Computed values

formula, symmetry, system, functional, result, experiment
Ga6Pb5S15Zn, Ama2, -, r2SCAN meta-GGA, convex hull distance ΔE_hull 11 meV per atom; cohesive energy 3.64 eV atom⁻¹; crystallographic density Dx 5.20 g/cm3; formation enthalpy with spin-orbit coupling -0.749 eV atom⁻¹, "density = 5.36 g/cm³ (orthorhombic, calculated from X-ray cell)"
Hf2MnRh, -, "film, in (110) orientation,, ca. 9 Å thick, outermost manganese exchanged for copper", HSE06 hybrid DFT, calculated VBM–CBM gap 0.0 eV, -